{"formula": "B2 plutonium monosulfide", "xc": "DFT (r2SCAN)", "cell volume [Å³]": 41.38, "number of formula units Z": 1, "volume per atom [Å³]": 20.69}
{"formula": "AuZnBi", "sg": "Cmcm, orthorhombic", "xc": "r²SCAN+rVV10", "unit-cell volume (12 atoms) [Å³]": 264.8, "volume per atom [Å³]": 22.07}
{"formula": "anosovite-type tantalum(V) nitride", "xc": "SevenNet-l3i5 (machine-learned potential)", "volume of the conventional unit cell (32 atoms) [Å³]": 417.4}
{"formula": "Zr₃Nb₂WN₆", "sg": "P3m1, trigonal", "xc": "hybrid DFT (HSE06)", "unit cell volume [Å³]": 132.1, "number of atoms in the cell": 12}